First-principles data

- ScCoGe (space group Pnma, #62): r2SCAN meta-GGA E_form -0.69 eV per atom